Simulation summary

[r2SCAN] Na3AlF6 (space group R-3): E_f = -3.39 eV/atom [experimental value: Na3AlF6 (α, P21/c): formation enthalpy = -3309.5 kJ/mol, or -3.4301 eV/atom (298 K)]
[LDA] C6H7BrO3 (space group P1) (remark: doubtful: it includes the strain energy of another functional's geometry): E_f = -0.35 eV/atom
[TM] K2HSeI (space group P21/m): E_f = -1.12 eV/atom
[PET-MAD-S 1.6 (machine-learned potential)] Ca2GeS3 (space group #164): E_f = -1.69 eV/atom
[r2SCAN] Ni3Co4Ga (space group #123): E_f = -0.07 eV/atom
[r2SCAN+rVV10] Ba2BiUSe6 (space group #14): E_f = -1.57 eV/atom
[r2SCAN] potassium cyanide (space group #59): E_f = -0.41 eV/atom [experimental value: KCN (Fm-3m): formation enthalpy = -28.3 kcal/mol (291 K)]
[r2SCAN+U] NaTl2MoF6 (space group #225): E_f = -2.56 eV/atom